Calculated properties

Within r2SCAN meta-GGA, orthorhombic TiCo₂Sn₂ in Pmmn is found to have a magnetic moment of 0.1 μB per atom.
Ag2PbPuBr8 in P-1 was studied in r2SCAN+rVV10, where its magnetic moment equals 0.3 μB per atom.